K2PPb3 in R-3m
functional: PET-OMat-S (machine-learned potential)
remark: doubtful: it relaxed to a cell whose proportions differ from the given one's by over 8%
unit cell volume (hexagonal axes, Z = 3): 596.4 Å³

Am4AsP3 in Pm-3m
functional: r2SCAN
conventional cell volume: 198.0 Å³
number of atoms in the cell: 8
volume per atom: 24.75 Å³

AsNaS2 in P21/c
functional: r²SCAN+D3
conventional cell volume: 360.3 Å³
number of formula units Z: 4

AgCu5 in P-6m2
functional: PET-OMAD-S (machine-learned potential)
volume of the unit cell: 74.38 Å³
number of formula units Z: 1
volume per atom: 12.40 Å³

perovskite CrGdO3
functional: rigid-ion Morse (force field)
remark: not the ground state
unit cell volume: 232.6 Å³
number of formula units Z: 4
volume per atom: 11.63 Å³

antifluorite Na2S
functional: LDA
volume of the conventional unit cell: 260.9 Å³
number of formula units Z: 4
volume per atom: 21.74 Å³

Cd4S3Se3Zn2 in P3m1
functional: Stillinger-Weber (force field)
volume of the unit cell (12 atoms): 293.9 Å³

Cd2Hg6S5Se3 in P3m1
functional: vdW-DF2
unit cell volume (16 atoms): 494.4 Å³

Cu3Sn4 in C2/m
functional: SG4
unit-cell volume: 268.9 Å³
number of formula units Z: 2

CsCl-type RuSc
functional: r²SCAN+D3
unit cell volume: 32.02 Å³
number of atoms in the cell: 2

Ca2O6SeTe in Pm
functional: PBEsol
unit-cell volume (Z = 1): 142.0 Å³
volume per atom: 14.20 Å³

BaO3Te in P21/c
functional: r²SCAN+rVV10
volume of the unit cell: 355.8 Å³
number of formula units Z: 4

CrGe6NbTa4 in P2/m
functional: r2SCAN
volume of the conventional unit cell (12 atoms): 213.1 Å³
volume per atom: 17.76 Å³

AlAs2Ca3NaSe2 in P21/c
functional: r²SCAN+rVV10
volume of the unit cell: 875.2 Å³
number of formula units Z: 4

Cr2Ir in Cmcm
functional: PBEsol
unit cell volume (Z = 4): 148.0 Å³

Fe2H14Mg3 in P-3
functional: r2SCAN
unit cell volume: 133.0 Å³
number of formula units Z: 1

Ni6RhZr2 in C2/m
functional: PBEsol
conventional cell volume: 233.5 Å³
number of atoms in the cell: 18

BaPb3S4 in Pm-3m
functional: r²SCAN+rVV10
unit-cell volume: 222.8 Å³
number of formula units Z: 1

O4Rb2SrZn2 in C2/m
functional: r2SCAN
unit cell volume: 314.1 Å³
number of formula units Z: 2

NbO10Ta3 in Pmm2
functional: PET-MAD-S 1.6 (machine-learned potential)
cell volume V: 174.0 Å³
number of formula units Z: 1

C16H10AgClN4O6 in P-1
functional: r²SCAN+rVV10
unit-cell volume (76 atoms): 826.1 Å³

CaCoOS in Cmc21
functional: HSE06
unit cell volume: 274.3 Å³
number of atoms in the cell: 16
volume per atom: 17.15 Å³

MoO7Si2 in Cc
functional: r2SCAN
unit-cell volume: 587.6 Å³
number of formula units Z: 4

In2Na2S6Si in Cc
functional: revTPSS
volume of the unit cell (44 atoms): 1128 Å³
volume per atom: 25.63 Å³

CuMg2 in P4/mmm
functional: r2SCAN
unit cell volume (Z = 1): 59.34 Å³

BaIn2O4 in I41/amd
functional: PBEsol
cell volume (Z = 4): 446.7 Å³

Se4SnTe4W3 in Pmm2
functional: rVV10
unit cell volume (Z = 1): 314.6 Å³

HPd6Pm in R-3
functional: r2SCAN
conventional cell volume (hexagonal axes): 357.6 Å³
number of atoms in the cell: 24
volume per atom: 14.90 Å³

Al3FeSi2 in Pbcn
functional: r2SCAN
unit cell volume (24 atoms): 341.3 Å³

AsNiZn in F-43m
functional: PBEsol
volume of the conventional unit cell (Z = 4): 175.3 Å³

AlAs2GaIn2P2 in Pm
functional: PBEsol
unit cell volume: 191.2 Å³
number of atoms in the cell: 8

GaMn6Sn5Zr in P-6m2
functional: PBEsol
cell volume V: 210.9 Å³
number of formula units Z: 1